DFT results

compound  symmetry  functional  result
MgO3Sn2  P4/nmm, No. 129  rev-vdW-DF2  unit cell volume (12 atoms) 211.5 Å³
Cd2PtSr  Cmcm, No. 63  LDA  volume of the conventional unit cell 355.2 Å³; number of atoms in the cell 16; volume per atom 22.20 Å³
SbTe2Tl  R-3m, No. 166  PET-OMat-S (machine-learned potential)  cell volume V (hexagonal axes, Z = 3) 419.9 Å³
CoHfNbSi2  C2/m, No. 12  PBEsol  cell volume 290.6 Å³; number of atoms in the cell 20
Ga9Rh2  P21/c, No. 14  r²SCAN  volume of the unit cell (Z = 2) 359.0 Å³
Hg2I4PdRb2  I4/mmm, No. 139  r2SCAN+rVV10  volume of the unit cell (18 atoms) 633.2 Å³; volume per atom 35.18 Å³
Sn2Hg2SeTe3  R-3m  PET-OMAD-S (machine-learned potential)  unit-cell volume (hexagonal axes) 662.3 Å³; number of formula units Z 3
GeO8Pb3  Immm, No. 71  r²SCAN  unit-cell volume (24 atoms) 309.1 Å³
Bi2O2Se  I4/mmm, No. 139  LDA  cell volume (Z = 2) 178.2 Å³
As4Se3Te3  Cm, No. 8  PET-OMAD-S+D3(BJ) (machine-learned potential)  unit cell volume 468.4 Å³; number of formula units Z 2; volume per atom 23.42 Å³
GeN4Si2  P21/m, No. 11  PBEsol  conventional cell volume (Z = 2) 155.0 Å³
GaLi2Mg  Fm-3m, No. 225  r²SCAN  cell volume V 261.9 Å³; number of formula units Z 4
AlAsGa2Sb2  Imm2, No. 44  PBE  cell volume (12 atoms) 333.7 Å³
Cd3Nb6O11  P-3m1, No. 164  r2SCAN+rVV10  volume of the unit cell (Z = 1) 257.0 Å³; volume per atom 12.85 Å³
NiO32Sn2Ti13  Immm, No. 71  r2SCAN+U  cell volume 1017 Å³; number of formula units Z 2
FrNbSe4Tl2  I-42m, No. 121  r²SCAN  cell volume V 569.2 Å³; number of formula units Z 2; volume per atom 35.57 Å³
ordered Mg0.25Zn0.75O  P3m1, No. 156  PBEsol+D3  volume of the conventional unit cell 93.59 Å³; number of atoms in the cell 8
Br4CdCsRb  Ama2, No. 40  r2SCAN+rVV10  cell volume V 1082 Å³; number of formula units Z 4
NbO6Pb2Zr  R3m, No. 160  rSCAN  conventional cell volume (hexagonal axes) 425.2 Å³; number of atoms in the cell 30; volume per atom 14.17 Å³
Hf2Si  P-62m, No. 189  BEEF-vdW  conventional cell volume 171.0 Å³; number of formula units Z 3; volume per atom 18.99 Å³
Li2Ba7Sn2P12O40  P-1  PBEsol  unit cell volume (Z = 1) 909.1 Å³
Co2Ni4Pd  R-3m, No. 166  MACE-MPA-0 (machine-learned potential)  unit cell volume (hexagonal axes) 245.6 Å³; number of formula units Z 3
LuCd4O(BO3)3  Cm  vdW-DF2  cell volume V 457.6 Å³; number of atoms in the cell 36; volume per atom 12.71 Å³
C3Ti5V  C2/m, No. 12  r²SCAN  unit cell volume (Z = 4) 458.6 Å³